Al4PAs3 [Pmm2]
functional: GFN1-xTB (tight binding)
unit cell volume: 172.3 Å³
number of atoms in the cell: 8

Ba2 Ga1 O6 Sb1 [Fm-3m]
functional: r2SCAN meta-GGA
unit cell volume (40 atoms): 525.2 Å³
volume per atom: 13.13 Å³

Ba2 Nb3 O10 Rb1 [P4/mmm]
functional: r2SCAN meta-GGA
unit cell volume (16 atoms): 245.9 Å³

Fe1 O4 P1 [C2]
functional: r2SCAN meta-GGA
unit cell volume: 665.3 Å³
number of atoms in the cell: 36

Ac1 Fr1 S4 Si1 [P2_12_12_1]
functional: HSEsol
unit cell volume: 820.7 Å³
number of formula units Z: 4

ZrCo6Pb4Si2 [P-6m2]
functional: PET-OMat-S (machine-learned potential)
unit cell volume: 206.4 Å³
number of formula units Z: 1
volume per atom: 15.87 Å³

Au1 Ni1 Sn4 [P2_1/c]
functional: r2SCAN meta-GGA
unit cell volume: 279.0 Å³
number of atoms in the cell: 12
volume per atom: 23.25 Å³

Co1 S1 Se1 [Pmn2_1]
functional: BEEF-vdW
unit cell volume (6 atoms): 97.42 Å³

Ga2 Ni6 P1 [P-62m]
functional: GGA-PBE
unit cell volume: 106.4 Å³
number of atoms in the cell: 9
volume per atom: 11.82 Å³

Ga1 Li1 Mg1 Zn2 [I-4m2]
functional: r²SCAN+SOC
unit cell volume: 188.5 Å³
number of atoms in the cell: 10

Al2 In1 N1 P2 [I-4m2]
functional: PET-OMat-S (machine-learned potential)
unit cell volume: 218.3 Å³
number of formula units Z: 2

C1 N2 Zr3 [C2/m]
functional: SevenNet-l3i5 (machine-learned potential)
unit cell volume (Z = 4): 302.8 Å³

As1 Na2 O6 Sb1 [Imma]
functional: r2SCAN meta-GGA
unit cell volume (Z = 4): 486.4 Å³

As1 Ga3 P1 Sb1 [P3m1]
functional: GGA-PBEsol
unit cell volume: 142.2 Å³
number of formula units Z: 1
volume per atom: 23.70 Å³

C4 Hf1 Nb1 V2 [Pmm2]
functional: PET-OMAD-S (machine-learned potential)
unit cell volume: 81.62 Å³
number of atoms in the cell: 8

Cd2 Hg1 Te3 [P3m1]
functional: DFT-LDA
unit cell volume: 196.8 Å³
number of atoms in the cell: 6